[DFT (r2SCAN)] monoclinic Mg₂Cd₅S₅Se₂ (space group Cm): unit cell volume = 714.1 Å³, number of atoms in the cell = 28
[PET-OMAD-S (machine-learned potential)] GaAl2P3 (space group Imm2): unit-cell volume (Z = 2) = 244.2 Å³
[hybrid DFT (HSE06)] monoclinic Nb₂TaSiGe₅ (space group C2): unit cell volume = 282.5 Å³, number of formula units Z = 2, volume per atom = 15.70 Å³
[DFT (r2SCAN)] Sc₂InC MAX phase: conventional cell volume (Z = 2) = 148.4 Å³
[DFT (r2SCAN)] YNb2V4Sn6 (space group C222): unit cell volume (Z = 2) = 506.6 Å³
[DFT (r2SCAN)] trigonal caesium hexafluorozirconate (Cs₂ZrF₆) (space group P3̄m1): volume of the unit cell = 176.6 Å³, number of formula units Z = 1
[r2SCAN+SOC] hexagonal Zr₃Ti₃Sn₂Si (space group P6̄2m): unit-cell volume (9 atoms) = 178.3 Å³
[DFT (r2SCAN)] trigonal Ni₅Ag₃In₄ (space group P3m1): volume of the conventional unit cell (Z = 1) = 185.4 Å³
[DFT (r2SCAN)] hollandite KV₄O₈: cell volume (Z = 2) = 287.6 Å³, volume per atom = 11.06 Å³
[DFT-PBEsol] orthorhombic ZrNbNi₆ (space group Pmm2): unit cell volume (Z = 1) = 98.32 Å³
[r2SCAN+rVV10] tetragonal Rb₃CuO₂ (space group P4₂/mnm): volume of the unit cell = 279.4 Å³, number of atoms in the cell = 12, volume per atom = 23.28 Å³
[PBE+U] orthorhombic CaAg₂CrF₇ (space group Ima2): volume of the conventional unit cell (44 atoms) = 699.2 Å³, volume per atom = 15.89 Å³
[r2SCAN+rVV10] monoclinic Cs₃La₂DyTe₆ (space group C2/m): unit cell volume (24 atoms) = 994.8 Å³
[DFT (r2SCAN)] tetragonal Fr₃Bi (space group I4/mmm): unit cell volume = 441.7 Å³, number of formula units Z = 2, volume per atom = 55.21 Å³
[DFT (LDA)] tetragonal Ru₃Pt₂Ni (space group P4/mmm): conventional cell volume = 78.86 Å³, number of formula units Z = 1, volume per atom = 13.14 Å³
[DFT (r2SCAN)] trigonal Cd₂Hg₂SeTe₃ (space group P3m1): unit cell volume = 271.3 Å³, number of formula units Z = 1